DFT results

| Compound | Symmetry | System | Theory | Remark | Top optical phonon [cm⁻¹] |
|---|---|---|---|---|---|
| tetragonal ordered HgS0.5Se0.5 | I41/amd | at 2 GPa | r2SCAN | without LO-TO splitting | 232 |